Simulation summary

Task: estimate the HSE06 result for a native As interstitial (As(i)) in CuAu-I GaAlAs2.
Answer: emission width at 300 K (electron capture at charge 0) 0.27 eV

Q: What does r²SCAN with HSE06 band edges give for a Li substitutional on Ca (Li(Ca)) in triclinic CaGe2O5 (remark: further charges may be stable)?
A: The emission width at 300 K (electron capture at charge 0) is 0.70 eV.

Task: estimate the r²SCAN with HSE06 band edges result for a S substitutional on O (S(O)) in TiO2(B) (C2/m, monoclinic) (Wyckoff site 4i, x = 0.13, y = 0, z = 0.5) (remark: further charges may be stable).
Answer: emission width at 300 K (hole capture at charge 0) 0.67 eV

Q: What does r²SCAN with HSE06 band edges give for a Sb substitutional on Ge (Sb(Ge)) in Y3CuGeS7 (P63, hexagonal)?
A: The emission width at 300 K (hole capture at charge 0) is 0.40 eV.

Task: estimate the r²SCAN with HSE06 band edges result for a Co substitutional on Zn (Co(Zn)) in Zn2SiO4-II.
Answer: emission width at 300 K (electron capture at charge +1) 0.66 eV

Task: estimate the r²SCAN with HSE06 band edges result for N on O's site in B-Ta2O5 (C2/c) (site 8f at 0.11 0.45 0.97).
Answer: emission width at 300 K (electron capture at charge 0) 0.65 eV

Q: What does r²SCAN with HSE06 band edges give for a B substitutional on C (B(C)) in 24R-SiC (Wyck. 3a, frac. coords. 0 0 0.24)?
A: The emission width at 300 K (electron capture at charge 0) is 0.42 eV.

Task: estimate the r²SCAN with HSE06 band edges result for a N substitutional on O (N(O)) in Sr3ZnPtO6 (R-3c, rhombohedral).
Answer: emission width at 300 K (electron capture at charge 0) 0.54 eV